Simulation summary

## Mn2Sn3O8 in P6_3mc, no. 186, temperature: 300
r2SCAN+U results
remark: without scattering by spins
largest principal value of the r2SCAN+U BTE lattice thermal conductivity tensor at 300 K: 10.21 W/(m·K)
directionally averaged isotopically pure lattice thermal conductivity κ_lat at 300 K from the Boltzmann transport equation with r²SCAN+U: 8.64 W/(m·K)
BTE-calculated LTC along the a axis at 300 K using r2SCAN+U: 10.21 W/(m·K)
κ_lat,b (300 K, BTE, r²SCAN+U): 10.21 W/(m·K)
κph ∥ c (300 K, BTE, r2SCAN with Hubbard U): 5.13 W/(m·K)